First-principles data

formula	space group	method	result
RbAm2SbS8	Cm	r2SCAN+rVV10	Sb quadrupolar coupling constant C_Q (absolute value) 235 MHz; highest Sb NQR frequency 65.4 MHz
GaPdHf2	Amm2	DFT (r2SCAN)	Ga quadrupolar coupling constant C_Q (absolute value) 32.4 MHz; highest Ga NQR frequency 16.2 MHz